Computed values

TiTaO4 (P-421m) (bands: r2scan, kelvin: 600) was studied in r²SCAN+DMFT on the frontier bands at 600 K, paramagnetic, where its PM-phase gap of the frontier-band model within DMFT equals 1.5 eV and its persistent local magnetic moment (frontier-band DMFT) equals 1 μB.